DFT results

Q: What does r²SCAN+rVV10 give for Tl₃US₄ in Cmmm?
A: The energy above hull is 32 meV/atom, the cohesive energy is 4.11 eV/atom, the density is 7.31 g/cm³ and the formation energy with spin-orbit coupling is -0.888 eV/atom.

Q: What does r²SCAN+rVV10 give for BiCdCl in Cm?
A: The energy above hull is 88 meV/atom, the cohesive energy is 2.36 eV/atom, the density is 6.53 g/cm³ and the formation energy with spin-orbit coupling is -0.609 eV/atom.